DFT results

Calculations on Co2NiAl in P4/mmm with PBEsol+DMFT yield a Sommerfeld coefficient of 53.96 mJ/(mol K²). With PBEsol+DMFT, we obtain for the (100) surface of CaFe2SiP in I4mm (3.9 Å film) a Sommerfeld coefficient of 60.50 mJ/(mol K²). Calculations on monoclinic AlCu5Ni2 in C2/m with PBEsol+DMFT yield a Sommerfeld coefficient of 9.024 mJ/(mol K²). With PBEsol+DMFT, we obtain for trigonal Al2Cu4Ti3 in P-3m1 a Sommerfeld coefficient of 34.416 mJ/(mol K²). When VB2 (P6/mmm) is measured, the Sommerfeld coefficient is 4.83 mJ/(mol K²). With PBEsol+DMFT, we obtain for rhombohedral vanadium diboride (VB2) in R-3m a Sommerfeld coefficient of 1.161 mJ/(mol K²). With PBEsol+DMFT, we obtain for rhombohedral Fe3MnNi3 in R3m a Sommerfeld coefficient of 69.433 mJ/(mol K²). With PBEsol+DMFT, we obtain for W2Mo2Si7Ge in I4mm (at 4.5 GPa) a Sommerfeld coefficient of 2.29 mJ/(mol K²). With PBEsol+DMFT, we obtain for Hf2TiCN2 in I4/mmm a Sommerfeld coefficient of 3.816 mJ/(mol K²). With PBEsol+DMFT, we obtain for Sc2TiN in Immm (on the lattice of Sc2ZrN) a Sommerfeld coefficient of 10.016 mJ/(mol K²). Calculations on a film, in (100) orientation, of CrMoW (about 9 Å thick (on the ordered crystal's own axes)) with PBEsol+DMFT yield a Sommerfeld coefficient of 9.129 mJ/(mol K²). Calculations on trigonal CoNiP4W2 in P-3m1 with PBEsol+DMFT yield a Sommerfeld coefficient of 7.488 mJ/(mol K²). With PBEsol+DMFT, we obtain for tetragonal Ni2Si2Zr in I4/mmm a Sommerfeld coefficient of 6.480 mJ/(mol K²). Calculations on Ti4GaC2S in P-6m2 with PBEsol+DMFT yield a Sommerfeld coefficient of 6.064 mJ/(mol K²). Calculations on the (110) facet of monoclinic Mo4Ta4W3 in C2/m (8.9 Å film) with PBEsol+DMFT yield a Sommerfeld coefficient of 22.25 mJ/(mol K²). With PBEsol+DMFT, we obtain for the (010) facet of orthorhombic Co4Ni in Immm (7.0 Å film) a Sommerfeld coefficient of 102.80 mJ/(mol K²). Calculations on TaTiW in Imma with PBEsol+DMFT yield a Sommerfeld coefficient of 8.865 mJ/(mol K²).